Computed values

chromium(II) sulfide (CrS) (P4_2/mmc, #131)
functional: r2SCAN
net magnetic moment: 0.00 μB per formula unit

Ti2FeIrCo2Al2 (P-4m2, #115)
functional: LDA
net magnetic moment: 0.01 μB per formula unit

Y-Cu compound Y3Cu5 (Cmcm, #63)
functional: r2SCAN
net magnetic moment: 0.00 μB per formula unit

Ca-Y compound CaY2 (Cmcm, #63)
functional: r2SCAN
net magnetic moment: 1.52 μB per formula unit

LiYCu2P2 (lithium yttrium copper phosphide) (P-3m1, #164)
functional: PBEsol
net magnetic moment: 0.00 μB per formula unit

Y2Ta3Ge4 (yttrium tantalum germanide) (Pnma, #62)
functional: r2SCAN
net magnetic moment: 0.00 μB per formula unit

titanium nitride (TiN) (P-6m2, #187)
functional: MS-B86bl
remark: doubtful; another spin order may be lower
net magnetic moment: 0.73 μB per formula unit

Pu-Rh-In compound Pu2Rh2In (P4/mbm, #127)
functional: r2SCAN
net magnetic moment: 10.00 μB per formula unit

ScIn2W4N6 (R-3m)
functional: r²SCAN+rVV10
remark: the magnetic order is undecided
net magnetic moment: 0.57 μB per formula unit

La8Mg3AgSi8 (P4/m)
functional: r2SCAN
net magnetic moment: 0.00 μB per formula unit

Tl3MnFeS4 (thallium manganese iron sulfide) (Cmm2, #35)
functional: r2SCAN
net magnetic moment: 0.00 μB per formula unit

Rh-Cd-In compound Rh3CdIn2 (P-3m1, #164)
functional: r2SCAN
net magnetic moment: 0.00 μB per formula unit

Ca3Co4Si4 (calcium cobalt silicide) (I-43m, #217)
functional: r2SCAN
net magnetic moment: 0.00 μB per formula unit

K2Ce(BO3)2 (R-3m, #166)
functional: r2SCAN
net magnetic moment: 0.00 μB per formula unit

KAl(CO3)2 (C2/c)
functional: r²SCAN+rVV10
net magnetic moment: 0.00 μB per formula unit

MgCrNiO4 (magnesium chromium nickel oxide) (Pmmn, #59)
functional: r2SCAN
remark: another spin order may be lower
net magnetic moment: 4.00 μB per formula unit